compound; symmetry; theory; result
C4H2KN3O; P21/c; r²SCAN+rVV10; "vibrational entropy (50 K) 22 J/(mol K); vibrational entropy (100 K) 64 J/(mol K); vibrational entropy (200 K) 132 J/(mol K); vibrational entropy (298 K) 187 J/(mol K); vibrational entropy (600 K) 310 J/(mol K); vibrational entropy (1000 K) 421 J/(mol K)"
Tb3ONSe2; C2/m; r2SCAN; "vibrational entropy (50 K) 23.8 J/(mol K); vibrational entropy (100 K) 74.9 J/(mol K); vibrational entropy (200 K) 156.8 J/(mol K); vibrational entropy (298 K) 215.6 J/(mol K); vibrational entropy (600 K) 329.0 J/(mol K); vibrational entropy (1000 K) 416.5 J/(mol K)"
SrLaO2(O2); Cm, #8; r2SCAN; "vibrational entropy (100 K) 49.8 J/(mol K); vibrational entropy (200 K) 114.6 J/(mol K); vibrational entropy (298 K) 162.6 J/(mol K); vibrational entropy (600 K) 257.4 J/(mol K); vibrational entropy (1000 K) 331.2 J/(mol K)"
LaInS3; Pnma, #62; r2SCAN; "vibrational entropy (50 K) 17.5 J/(mol K); vibrational entropy (100 K) 55.5 J/(mol K); vibrational entropy (200 K) 120.0 J/(mol K); vibrational entropy (298 K) 165.0 J/(mol K); vibrational entropy (600 K) 249.0 J/(mol K); vibrational entropy (1000 K) 311.5 J/(mol K)"
C14 MoBe2; P63/mmc; r2SCAN; "vibrational entropy (50 K) 0.9 J/(mol K); vibrational entropy (100 K) 6.3 J/(mol K); vibrational entropy (200 K) 24.3 J/(mol K); vibrational entropy (298 K) 42.6 J/(mol K); vibrational entropy (600 K) 85.8 J/(mol K); vibrational entropy (1000 K) 122.1 J/(mol K)"
CdZn4Se5; I-4m2, #119; r2SCAN; "vibrational entropy (50 K) 57 J/(mol K); vibrational entropy (100 K) 147 J/(mol K); vibrational entropy (200 K) 287 J/(mol K); vibrational entropy (298 K) 379 J/(mol K); vibrational entropy (600 K) 549 J/(mol K); vibrational entropy (1000 K) 675 J/(mol K)"
Sr5CaS6; C2/m; r²SCAN+rVV10; "vibrational entropy (50 K) 32 J/(mol K); vibrational entropy (100 K) 124 J/(mol K); vibrational entropy (200 K) 282 J/(mol K); vibrational entropy (298 K) 391 J/(mol K); vibrational entropy (600 K) 594 J/(mol K); vibrational entropy (1000 K) 745 J/(mol K)"
CoIn3; P4_2/mnm, #136; r2SCAN; "vibrational entropy (50 K) 26.0 J/(mol K); vibrational entropy (100 K) 67.2 J/(mol K); vibrational entropy (200 K) 126.0 J/(mol K); vibrational entropy (298 K) 163.6 J/(mol K); vibrational entropy (600 K) 232.0 J/(mol K); vibrational entropy (1000 K) 282.8 J/(mol K)"
anti-Ruddlesden–Popper Ca4As2O; I4/mmm; r2SCAN; "vibrational entropy (50 K) 20.3 J/(mol K); vibrational entropy (100 K) 73.5 J/(mol K); vibrational entropy (200 K) 161.7 J/(mol K); vibrational entropy (298 K) 223.3 J/(mol K); vibrational entropy (600 K) 340.2 J/(mol K); vibrational entropy (1000 K) 427.7 J/(mol K)"
cubic magnesium peroxide (MgO2); -; r2SCAN; "vibrational entropy (50 K) 0.6 J/(mol K); vibrational entropy (100 K) 5.1 J/(mol K); vibrational entropy (200 K) 23.1 J/(mol K); vibrational entropy (298 K) 41.7 J/(mol K); vibrational entropy (600 K) 84.6 J/(mol K); vibrational entropy (1000 K) 120.6 J/(mol K)"
Mg6ZnMnO8; P4/mmm, #123; r²SCAN+U; "vibrational entropy (50 K) 5 J/(mol K); vibrational entropy (100 K) 35 J/(mol K); vibrational entropy (200 K) 146 J/(mol K); vibrational entropy (298 K) 256 J/(mol K); vibrational entropy (600 K) 498 J/(mol K); vibrational entropy (1000 K) 693 J/(mol K)"
barium magnesium fluoride (BaMgF4); Cmc2_1, #36; r2SCAN; "vibrational entropy (50 K) 15.0 J/(mol K); vibrational entropy (100 K) 46.8 J/(mol K); vibrational entropy (200 K) 109.2 J/(mol K); vibrational entropy (298 K) 157.2 J/(mol K); vibrational entropy (600 K) 253.8 J/(mol K); vibrational entropy (1000 K) 328.8 J/(mol K)"